DFT results

crystal  space group  functional  result
Ba32Ti7SiN32  P1  r²SCANh  volume of the conventional unit cell (72 atoms) 1515 Å³
Al8SbAs7  #216  r2SCAN  cell volume 1515 Å³; number of formula units Z 4; volume per atom 23.67 Å³
NbIn5Al  #189  r2SCAN  conventional cell volume (21 atoms) 495.4 Å³
ZnAuInO4  #160  MACE-MPA-0 (machine-learned potential)  conventional cell volume (hexagonal axes, 21 atoms) 285.0 Å³; volume per atom 13.57 Å³
Sc5InAlN7  #160  r2SCAN  unit cell volume (hexagonal axes, 42 atoms) 466.9 Å³
Cr3Ir  #221  PBEsol  volume of the unit cell (4 atoms) 48.35 Å³; volume per atom 12.09 Å³
WFe3Si2  P4/mmm  GAM  volume of the unit cell 65.90 Å³; number of atoms in the cell 6; volume per atom 10.98 Å³
Fe2CoNi  #123  PBE  unit cell volume 46.40 Å³; number of atoms in the cell 4; volume per atom 11.60 Å³
rutile MnO2  -  PET-OMat-S (machine-learned potential)  unit cell volume (6 atoms) 58.59 Å³
Ca2Ir4Ga3Al  #115  r2SCAN  unit cell volume 181.1 Å³; number of formula units Z 1; volume per atom 18.11 Å³
In3NP2  P3m1  PBE  unit-cell volume (6 atoms) 136.4 Å³
Ni5InAs  P4/mmm  PBEsol  cell volume 88.71 Å³; number of atoms in the cell 7
Dy2OS2  P21/c  r2SCAN  volume of the unit cell 383.6 Å³; number of atoms in the cell 20
SnSi5Ge6  #156  PET-OMat-S (machine-learned potential)  volume of the unit cell (Z = 1) 277.6 Å³; volume per atom 23.14 Å³
TiAl2  #180  rSCAN  volume of the conventional unit cell (Z = 3) 150.1 Å³
Sc6Zn5Si  #65  PBEsol  cell volume V 426.1 Å³; number of formula units Z 2
Cu16Fe8SbSi7Se32  #5  r2SCAN  volume of the unit cell (128 atoms) 2735 Å³
Ca3PtAu2  Cmmm  r2SCAN  volume of the conventional unit cell (24 atoms) 541.4 Å³
TiSO5  #62  CHGNet 0.3.0 (machine-learned potential)  volume of the conventional unit cell 394.2 Å³; number of atoms in the cell 28; volume per atom 14.08 Å³
YFe10Ge2  #71  PBE  unit cell volume (26 atoms) 340.9 Å³
B2 TiCo  #221  SevenNet-l3i5 (machine-learned potential)  unit cell volume (Z = 1) 26.40 Å³; volume per atom 13.20 Å³
Ba7CaNb4V4O24  #8  r²SCAN+U  volume of the unit cell (80 atoms) 1050 Å³
tistarite (Ti2O3)  -  MACE-MPA-0 (machine-learned potential)  conventional cell volume (hexagonal axes, Z = 6) 316.8 Å³; volume per atom 10.56 Å³
UO3  P-3m1  r²SCAN+rVV10  volume of the conventional unit cell 109.8 Å³; number of formula units Z 2
Sn5GeSe6  #12  r²SCAN+rVV10  unit cell volume 624.5 Å³; number of atoms in the cell 24; volume per atom 26.02 Å³
Zr2N2O  #12  HSE06  cell volume V (Z = 4) 279.5 Å³; volume per atom 13.98 Å³
Sn3Ge4Si3  Cm  PET-MAD-S 1.6 (machine-learned potential)  volume of the unit cell 509.4 Å³; number of formula units Z 2
Se2S  #5  r²SCAN+rVV10  volume of the unit cell (6 atoms) 156.4 Å³; volume per atom 26.06 Å³
CaZr3S6  #12  r²SCAN+rVV10  conventional cell volume (20 atoms) 453.2 Å³
Nb2Mo5  #166  PET-OMat-S (machine-learned potential)  cell volume (hexagonal axes, Z = 3) 345.2 Å³; volume per atom 16.44 Å³
Te2As2Se  #166  rev-vdW-DF2  unit cell volume (hexagonal axes, 15 atoms) 398.5 Å³; volume per atom 26.56 Å³
Sc2N  R-3m  PET-OMat-S (machine-learned potential)  unit cell volume (hexagonal axes) 292.0 Å³; number of atoms in the cell 18